Computed values

- PtAuF6 [C2/c]: r2SCAN meta-GGA net moment m per formula unit 1.00 μ_B